rhombohedral Pu<sub>2</sub>CaF<sub>7</sub> (No. 166); r²SCAN+U; calculated energy gap E<sub>g</sub> in the insulating spin channel 7.52 eV
rhombohedral ReCoSr<sub>2</sub>O<sub>6</sub> (No. 148); r²SCAN+U; calculated energy gap E<sub>g</sub> in the insulating spin channel 2.22 eV
rhombohedral TaEu<sub>3</sub>O<sub>6</sub> (No. 148); r2SCAN meta-GGA; calculated energy gap E<sub>g</sub> in the insulating spin channel 4.82 eV
monoclinic Ca<sub>3</sub>AgC<sub>4</sub>O<sub>12</sub> (No. 5); r2SCAN meta-GGA; calculated energy gap E<sub>g</sub> in the insulating spin channel 4.69 eV